Hg₃STe₅Zn₃ (space group P3m1, No. 156) was studied in r²SCAN, where its cell volume V equals 364.9 Å³ and its number of formula units Z equals 1.